We ran r2SCAN on Nb5W in C2/m, no. 12 and found that its conventional cell volume is 211.1 Å³ and its number of atoms in the cell is 12.